* LiPSr (space group No. 194), T = 300 K: DFT-r2SCAN frequency below which heat is carried in 100 nm grains (50%) 82 cm-1, frequency below which heat is carried in 100 nm grains (90%) 201 cm-1
* Ca3In3S16Sc8 (space group No. 12): r2SCAN+rVV10 density 3.38 g/cm³, energy above competing phases 65 meV/atom, cohesive energy 5.22 eV/atom, states at Fermi level 0.22 per eV per atom
* Mo2NbV (space group No. 225): DFT (LDA) lowest optical phonon at the zone centre (negative if imaginary) 209.6 cm⁻¹
* Al6Co3Ir3Ta4 (space group No. 42), Fmm2 ordered phase, 50% dissimilar pairs: DFT-PBEsol calculated band gap 0.00 eV
* CuNiTe4 (space group No. 164), NM calculation: r2SCAN+rVV10 density 7.70 g/cm³, cohesive energy 3.28 eV/atom, states at Fermi level 0.644 per eV per atom
* I6K2NaV (space group No. 148): r2SCAN+U+rVV10 field gradient Vzz (K) 1.07 ×10²¹ V/m², field gradient's asymmetry (K) 0.00, quadrupole coupling size (K) 1.56 MHz, highest NQR line (K) 0.778 MHz, field gradient Vzz (Na) 0.147 ×10²¹ V/m², field gradient's asymmetry (Na) 0.00
* Be3Se4Zn (space group No. 215): the Wannier-Mott model (on r2SCAN's masses and permittivity) (remark: by the Wannier-Mott model) calculated binding energy of the exciton that the optical gap counts 0.08 eV
* IO6RbSn (space group No. 182): DFT-r2SCAN mean Bader charge (Rb) 0.92 e, mean Bader charge (Sn) 2.57 e, mean Bader charge (I) 3.59 e, mean Bader charge (O) -1.18 e
* fluorite-type F2Ra, (110) facet: r2SCAN+rVV10 surface energy 0.51 J/m2
* TlW on amorphous HfSiO4: DFT-r2SCAN (remark: a learned potential made the glass; this method failed a lab check: effective work function on HfO₂) effective work function 4.08 eV
* As2CoCuHf4 (space group No. 6): DFT-r2SCAN field gradient Vzz (Co) -5.81 ×10²¹ V/m², field gradient's asymmetry (Co) 0.17, quadrupole coupling size (Co) 59.0 MHz, highest NQR line (Co) 12.6 MHz, field gradient Vzz (Cu) -4.06 ×10²¹ V/m², field gradient's asymmetry (Cu) 0.80
* Al11La3 (space group No. 71): DFT-r2SCAN mean Bader basin volume (La) 23.1 Å³, mean Bader basin volume (Al) 20.4 Å³
* CaO8SrTc2 (space group No. 82): DFT-r2SCAN electron effective mass 3.20 m_e
* Ag3MnPd4 (space group No. 139): DFT-r2SCAN bulk modulus 138 GPa
* MoCo3Ni3 (space group Imm2): DFT-r2SCAN formation energy 0.04 eV/atom
* As2K4Zn (space group No. 166): r2SCAN + spin-orbit coupling (remark: The undoped crystal's own electrons and holes change the coefficient by 10 μV/K or more up to 10¹⁸ per cm³ at 900 K, and the second set's often at heavier doping and lower temperature too. Those values hang on the gap, and on giving electrons and holes the same relaxation time. r2SCAN usually makes a gap too narrow. HSE06 gives these bands a gap of 1.41 eV) undoped Seebeck coefficient with scattering by density of states (900 K) -590 μV/K